Calculated properties

Within HSE06, Ti$_{\mathrm{Mg}}$-F$_{\mathrm{O}}$ in periclase (MgO) (remark: shallow levels aren't counted) is found to have a highest stable charge state of 3 e and a most negative thermodynamically stable charge state of 0 e.